Simulation summary

MgAt$_2$ (P4$_2$/nmc) was studied in HSE06+D3, where its cell volume (Z = 2) equals 268.3 Å³.
CePd₂Si₂ (I4/mmm) was studied in PET-OMat-S (machine-learned potential), where its unit cell volume (10 atoms) equals 176.6 Å³.
SnMoSe$_4$ (P2/m) was studied in rev-vdW-DF2, where its cell volume V equals 140.9 Å³, its number of atoms in the cell equals 6 and its volume per atom equals 23.48 Å³.
Within PET-MAD-S 1.6 (machine-learned potential), Au$_2$InAlSe$_4$ (I$\bar{4}$) is found to have a cell volume V of 411.5 Å³ and a number of formula units Z of 2.
Sc$_4$GeSe$_2$ (Cmcm) was studied in r2SCAN meta-GGA, where its unit-cell volume (28 atoms) equals 594.4 Å³.
SrErAl4 (P6/mmm) was studied in r2SCAN meta-GGA, where its conventional cell volume equals 141.5 Å³, its number of formula units Z equals 1 and its volume per atom equals 23.58 Å³.
Within HSE06 hybrid DFT, strontium zincate (R$\bar{3}$m) is found to have a unit cell volume (hexagonal axes) of 228.6 Å³, a number of atoms in the cell of 12 and a volume per atom of 19.05 Å³.
Within r2SCAN meta-GGA, Hf$_2$RuRh (Fm$\bar{3}$m) is found to have a unit cell volume (Z = 4) of 272.0 Å³.
Within r2SCAN meta-GGA, CaPd$_6$Sb (P4/mmm) is found to have a conventional cell volume of 133.2 Å³, a number of formula units Z of 1 and a volume per atom of 16.65 Å³.
Within r2SCAN meta-GGA, HgCd$_2$ (I4/mmm) is found to have a unit cell volume (6 atoms) of 137.2 Å³.
KYC$_3$ (Pmmn) was studied in r2SCAN meta-GGA, where its cell volume V equals 184.9 Å³, its number of atoms in the cell equals 10 and its volume per atom equals 18.49 Å³.
AuAg$_3$In$_2$ (Amm2) was studied in N12, where its unit-cell volume (12 atoms) equals 224.9 Å³.
MnO(OH) (P1) was studied in PBE+U, where its cell volume equals 157.3 Å³, its number of atoms in the cell equals 16 and its volume per atom equals 9.830 Å³.
ZrFeSi (Pnma) was studied in r2SCAN meta-GGA, where its volume of the conventional unit cell equals 184.9 Å³ and its number of formula units Z equals 4.
Within r2SCAN+U+rVV10, CoMoF$_7$ (P1) is found to have a unit-cell volume (54 atoms) of 691.2 Å³.
Ni$_3$Ag$_3$Sn$_2$ (Pmm2) was studied in GGA-PBE, where its volume of the conventional unit cell (8 atoms) equals 129.5 Å³.